DFT results

When AgMoO₂(AsO₄) (P2₁2₁2₁) is calculated with DFT-r2SCAN, the calculated Kane energy at the minimum direct band gap is 0.02 eV. When RbSbS₂ (C2/c) (gap: HSE06, wavelength: 589, thickness: 500) is calculated with DFT-r2SCAN, the calculated Kane energy at the minimum direct band gap is 0.00 eV. When Sr₈Al₁₂O₂₁Te₂ (Cm) is calculated with DFT-r2SCAN, the calculated Kane energy at the minimum direct band gap is 0.22 eV. When rhombohedral rubidium germanium iodide is calculated with r2SCAN+rVV10, the calculated Kane energy at the minimum direct band gap is 3.50 eV and the calculated offset of the absorption edge above Eg is 0.17 eV. When NbSe₂Br₂ (P-1) is calculated with DFT-r2SCAN, the calculated Kane energy at the minimum direct band gap is 0.04 eV. We ran DFT-r2SCAN on Sn2TeSe (P21/m) (gap: G0W0, wavelength: 1064, thickness: 500) and found that its calculated Kane energy at the minimum direct band gap is 0.82 eV. We ran DFT-r2SCAN on K₂Mg₂TeO₆ (C2/m) and found that its calculated Kane energy at the minimum direct band gap is 0.00 eV. We ran r2SCAN+rVV10 on Pd₃SeS₃Cl₂ (Cm) (gap: HSE06, wavelength: 2000, thickness: 500) and found that its calculated Kane energy at the minimum direct band gap is 0.00 eV. We ran DFT-r2SCAN on BaHgS₂ (Cmc2₁) and found that its calculated Kane energy at the minimum direct band gap is 1.80 eV and its calculated offset of the absorption edge above Eg is 0.04 eV. When MgIn₂SnP₄ (Pmn2₁) is calculated with r2SCAN+rVV10, the calculated Kane energy at the minimum direct band gap is 3.63 eV and the calculated offset of the absorption edge above Eg is 0.11 eV. We ran DFT-r2SCAN on Rb₂BiH (Pnma) and found that its calculated Kane energy at the minimum direct band gap is 0.00 eV and its calculated offset of the absorption edge above Eg is 0.19 eV. When Rb2LiScCl6 (Fm-3m) is calculated with r2SCAN+rVV10, the calculated Kane energy at the minimum direct band gap is 0.00 eV. When PoSeS (P3m1) (gap: HSE06, wavelength: 589, thickness: 500) is calculated with r2SCAN+rVV10, the calculated Kane energy at the minimum direct band gap is 0.68 eV. We ran r2SCAN+D4 on CdGa₂Ge₂Te₂Br₂ (P-3m1) and found that its calculated Kane energy at the minimum direct band gap is 1.30 eV and its calculated offset of the absorption edge above Eg is 0.44 eV. We ran r2SCAN+rVV10 on KCuS (P6₃/mmc) and found that its calculated Kane energy at the minimum direct band gap is 2.56 eV. When Ge2ON2 (Cmc21) (gap: HSE06, wavelength: 589, thickness: 500) is calculated with r2SCAN+rVV10, the calculated Kane energy at the minimum direct band gap is 1.42 eV. When CsPb₂Ta₃O₁₀ (Amm2) (gap: HSE06, wavelength: 589, thickness: 500) is calculated with DFT-r2SCAN, the calculated Kane energy at the minimum direct band gap is 0.01 eV. When RbK₂(TeO₃)F (Cm) (gap: HSE06, wavelength: 532, thickness: 500) is calculated with DFT-r2SCAN, the calculated Kane energy at the minimum direct band gap is 2.84 eV. When LiAlSn₂As₄ (I-4) (gap: G0W0, wavelength: 589, thickness: 100) is calculated with r2SCAN+rVV10, the calculated Kane energy at the minimum direct band gap is 5.30 eV. When Ca₄Cd₂AsP₃ (Cm) (gap: HSE06, wavelength: 589, thickness: 500) is calculated with DFT-r2SCAN, the calculated Kane energy at the minimum direct band gap is 0.60 eV. When PbCl2-type thorium dioxide is calculated with DFT-r2SCAN, the calculated Kane energy at the minimum direct band gap is 0.00 eV. When SrHgTi2O6 (P42/nmc) is calculated with DFT-r2SCAN, the calculated Kane energy at the minimum direct band gap is 0.00 eV. When CsAsH₂ (Amm2) (gap: HSE06, wavelength: 589, thickness: 500) is calculated with r2SCAN+rVV10, the calculated Kane energy at the minimum direct band gap is 0.00 eV. We ran DFT-r2SCAN on PbZrS₃ (Pnma) (gap: HSE06, wavelength: 589, thickness: 500) and found that its calculated Kane energy at the minimum direct band gap is 0.05 eV.